formula; symmetry; functional; result
potassium lithium manganese hydride (K2LiMnH6); P-3m1, No. 164; r²SCAN; "ab-plane effective electron mass 2.4 mₑ; electron effective mass along [001] 1.1 mₑ"
indium aluminum nitride (InAl2N3); Cmc21, No. 36; HSE; calculated bandgap 2.77 eV